First-principles data

r2SCAN+U predicts that calcium chromite spinel has a unit cell volume (56 atoms) of 656.9 Å³ and a volume per atom of 11.73 Å³.
r2SCAN meta-GGA predicts that cristobalite-type BPO4 (space group I-4) has a unit cell volume of 126.1 Å³, a number of formula units Z of 2 and a volume per atom of 10.51 Å³.
r2SCAN+rVV10 gives CaAgScTe3 (space group P2_1/m, monoclinic) a conventional cell volume (12 atoms) of 332.2 Å³.
HSE06 hybrid DFT gives MnVO4 (space group Cmcm) a volume of the conventional unit cell of 282.0 Å³ and a number of formula units Z of 4.
r2SCAN+D3(BJ) predicts that Tl2TeSeO6F2 (space group Pm, monoclinic) has a volume of the conventional unit cell of 197.4 Å³ and a number of formula units Z of 1.
r2SCAN meta-GGA gives Zn2AsCl (space group I-42d, tetragonal) a conventional cell volume (16 atoms) of 372.6 Å³ and a volume per atom of 23.29 Å³.
r2SCAN+D4 gives AgBi5Nb4O18 (space group Cm, monoclinic) a unit cell volume (Z = 2) of 752.6 Å³.
PBE+D4 gives wurtzite boron nitride a volume of the conventional unit cell (Z = 2) of 23.54 Å³ and a volume per atom of 5.885 Å³.
MACE-MPA-0+D3(BJ) (machine-learned potential) predicts that lithium cadmium borate (space group P-1, triclinic) has a conventional cell volume of 135.0 Å³, a number of atoms in the cell of 12 and a volume per atom of 11.25 Å³.
r2SCAN+rVV10 predicts that BiIn2Se3 (space group Immm, orthorhombic) has a conventional cell volume of 319.4 Å³ and a number of formula units Z of 2.
r2SCAN+U predicts that manganous oxide (space group P3, trigonal) has a unit-cell volume (38 atoms) of 504.3 Å³.
r2SCAN meta-GGA gives Ni4GeSi (space group P4/mmm) a cell volume V (6 atoms) of 75.96 Å³.
SevenNet-0 (machine-learned potential) gives Pb3Se2Te (space group P2_1/m, monoclinic) a unit cell volume of 382.5 Å³, a number of formula units Z of 2 and a volume per atom of 31.87 Å³.
r2SCAN meta-GGA predicts that K2Ti2O5 (space group C2/m) has a cell volume V (Z = 2) of 280.4 Å³ and a volume per atom of 15.58 Å³.
r2SCAN meta-GGA predicts that Ca3Ag3GeP2 (space group P-62m, hexagonal) has a unit-cell volume (Z = 1) of 182.7 Å³.
PET-OMAD-S (machine-learned potential) gives Ge2SnSe2Te (space group Imm2, orthorhombic) a conventional cell volume of 298.2 Å³, a number of formula units Z of 2 and a volume per atom of 24.85 Å³.
MACE-MPA-0 (machine-learned potential) gives monoclinic disodium carbonate a unit cell volume of 294.0 Å³, a number of formula units Z of 4 and a volume per atom of 12.25 Å³.
GGA-PBEsol gives ordered Ga0.2Sc0.4Al0.4N (space group C2/m, monoclinic) a unit cell volume of 389.6 Å³, a number of atoms in the cell of 40 and a volume per atom of 9.740 Å³.
r2SCAN+rVV10 gives palladium monoselenide (space group P6_3/mmc, hexagonal) a volume of the conventional unit cell of 72.62 Å³ and a number of atoms in the cell of 4.
GGA-PBE predicts that Tb4NiCd (space group F-43m, cubic) has a cell volume (Z = 16) of 2484 Å³ and a volume per atom of 25.87 Å³.
PET-MAD-S 1.6+D3(BJ) (machine-learned potential) gives Mo4S7Se (space group Cm) a cell volume of 437.0 Å³, a number of atoms in the cell of 24 and a volume per atom of 18.21 Å³.
AM05 gives CrV3 (space group P4/nmm, tetragonal) a unit cell volume of 100.1 Å³ and a number of formula units Z of 2.
PET-MAD-S 1.6 (machine-learned potential) predicts that SnSi5C6 (space group P3m1, trigonal) has a unit cell volume of 135.5 Å³ and a number of atoms in the cell of 12.
HSE06 hybrid DFT predicts that MnIn (space group P4/mmm, tetragonal) has a unit cell volume (Z = 1) of 40.82 Å³ and a volume per atom of 20.41 Å³.
HSE06 hybrid DFT predicts that CdGeBr6 (space group R-3, rhombohedral) has a unit cell volume (hexagonal axes) of 689.3 Å³, a number of formula units Z of 3 and a volume per atom of 28.72 Å³.
r2SCAN meta-GGA gives Gd2GeWO8 (space group I-4, tetragonal) a unit cell volume (24 atoms) of 296.4 Å³.
r2SCAN+rVV10 gives Be(NO3)F (space group P212121) a volume of the unit cell (24 atoms) of 337.7 Å³.
optB88-vdW predicts that WTiGe2 (space group P-6m2, hexagonal) has a conventional cell volume of 65.49 Å³ and a number of formula units Z of 1.
HSE06 hybrid DFT gives UMo4C4 (space group I4/m) a unit cell volume of 212.2 Å³ and a number of formula units Z of 2.
r2SCAN meta-GGA gives NaCu9 (space group P4/nmm, tetragonal) a volume of the conventional unit cell of 281.2 Å³ and a number of formula units Z of 2.
r2SCAN+rVV10 predicts that In4SnSe4 (space group Pa-3, cubic) has a unit cell volume (72 atoms) of 2084 Å³.
SevenNet-0 (machine-learned potential) predicts that ordered InSb0.5P0.5 (space group P3m1, trigonal) has a cell volume (4 atoms) of 125.7 Å³.